Calculated properties

Formula, Space group, Functional, Result
Ga₃Ba₃N₅, C2/c, DFT (PBEsol), unit cell volume (Z = 8) 1497 Å³
Rb2Sc2PaTe6, C2/m, r2SCAN+rVV10, unit cell volume 826.1 Å³; number of formula units Z 2; volume per atom 37.55 Å³
LaPb₂PS₆, C2/m, DFT (PBE), unit cell volume (20 atoms) 482.8 Å³; volume per atom 24.14 Å³
SnOHBr, P4₂/nmc, r2SCAN+rVV10, unit cell volume 716.5 Å³; number of atoms in the cell 32; volume per atom 22.39 Å³
TlGaB₂O₆, R3̄, r2SCAN+rVV10, "unit cell volume (hexagonal axes, 30 atoms) 295.8 Å³; volume per atom 9.860 Å³"
Ga₈NiHf₂, P4/mmm, DFT (PBE), unit cell volume (Z = 1) 184.1 Å³
ZrHfSi₂, Cmmm, DFT (PBE), unit cell volume 143.8 Å³; number of atoms in the cell 8
Zn₂CaP₂, P3̄m1, DFT (PBEsol), unit cell volume (Z = 1) 92.68 Å³
SnCdAg₂Se₂Te₂, C2, optPBE-vdW, unit cell volume 514.8 Å³; number of atoms in the cell 16
nickel stannate, R3̄, DFT (r2SCAN), unit cell volume (hexagonal axes) 333.8 Å³; number of formula units Z 6; volume per atom 11.13 Å³
MgAu2Ga, P4/mmm, hybrid DFT (HSE06), unit cell volume (Z = 1) 68.81 Å³; volume per atom 17.20 Å³
Ca2PbI6, P-31m, r2SCAN+D3(BJ), unit cell volume (9 atoms) 372.7 Å³
SnTiMg₂, P4/mmm, DFT (r2SCAN), unit cell volume (Z = 1) 80.36 Å³
TlGa2I3, I4/mmm, r2SCAN+rVV10, unit cell volume 447.1 Å³; number of atoms in the cell 12; volume per atom 37.26 Å³
delafossite RhAgO₂, -, DFT (r2SCAN), "unit cell volume (hexagonal axes, 12 atoms) 153.0 Å³; volume per atom 12.75 Å³"
Fe7Pt8Pd, Cmmm, DFT (PBEsol), unit cell volume (Z = 2) 435.0 Å³